Crystal & Symmetry & System & Theory & Remark & Result & measured \\
\hline
Ta3Sb(PO4)6 & R3 & - & r²SCAN & - & rms vibrational amplitude of tantalum along a single axis at T = 298 K 0.072 angstrom; rms vibrational amplitude of antimony along a single axis at T = 298 K 0.089 angstrom; rms vibrational amplitude of phosphorus along a single axis at T = 298 K 0.083 angstrom; rms vibrational amplitude of oxygen along a single axis at T = 298 K 0.122 angstrom & - \\
CuCo4S8 & F-43m & - & r²SCAN & - & interband imaginary permittivity ε″ at 3 eV 8.8; interband imaginary permittivity ε″ at 5 eV 4.7 & - \\
cubic Ba2BiTaO6 & Fm-3m, #225 & - & r²SCAN & - & energy above hull (E_hull) 25 meV per atom; cohesive energy 5.89 eV per atom; mass density 7.93 g/cm3; E_form (SOC) -2.701 eV per atom & - \\
orthorhombic Sr2Ta2O7 & Cmc21, #36 & holes & r2SCAN+SOC & - & 900 K Seebeck coefficient when doped to 1e+18 carriers per cubic centimeter 822 μV/K; 900 K Seebeck coefficient when doped to 1e+19 carriers per cubic centimeter 624 μV/K; 900 K Seebeck coefficient when doped to 1e+20 carriers per cubic centimeter 426 μV/K; 900 K Seebeck coefficient when doped to 1e+21 carriers per cubic centimeter 231 μV/K & - \\
Ti7Zn2In3 & Fmmm & - & r²SCAN & - & Ti 3d orbital occupancy per atom 3.0; Ti 3d-band center vs. EF (occupied states) -1.39 eV; Zn 3d orbital occupancy per atom 9.9; Zn 3d-band center vs. EF (occupied states) -7.24 eV; In 5s orbital occupancy per atom 1.2; In 5s-band center vs. EF (occupied states) -6.34 eV & - \\
rock-salt BaS & Fm-3m & - & r2SCAN0 & - & calculated band gap 4.0 eV & band gap = 3.78 eV (rock salt, indirect) \\
monoclinic ZrO2 & P21/c & Ge on Zr's site next to Si on Zr's site & r²SCAN & a level of Ge_Zr–Si_Zr may be missing & metastable (0/-) level relative to the valence band maximum 3.31 eV; metastable (-/2-) level relative to the valence band maximum 2.69 eV & - \\
orthorhombic Gd3MoO7 & P212121, #19 & T = 300 K & r2SCAN+U & - & cubic-to-harmonic force ratio in percent at classical thermal displacements 15; % of heat-carrying phonon scattering from 4ph processes 12; percentage of lattice thermal conductivity from wave-like tunnelling 38 & - \\
orthorhombic CrFe2Rh5 & Pbam, #55 & - & r²SCAN & - & average volume per atom 13 Å^3/atom & - \\
cubic Li4Al3Ge3O12Cl & P-43n, #218 & - & r²SCAN & - & closest Al–O contact distance 1.75 angstrom; closest Ge–O contact distance 1.75 angstrom; closest Li–O contact distance 2.00 angstrom; closest Li–Cl contact distance 2.56 angstrom & - \\
tetragonal CsCaI2Br & P4/mmm, #123 & - & r2SCAN+rVV10 & - & average volume per atom 42 Å^3/atom & - \\
Cd2SnSiP4 & I-4 & - & GGA-PBEsol & - & lowest zone-center optical phonon frequency (negative if imaginary) 59.58 1/cm & - \\